Calculated properties

Ti₄CN₃ (Pmmm) was studied in DFT (r2SCAN), where its unit cell volume equals 77.39 Å³ and its number of formula units Z equals 1.
TiSnS₄ (P2/m) was studied in rVV10, where its unit cell volume (6 atoms) equals 130.5 Å³ and its volume per atom equals 21.75 Å³.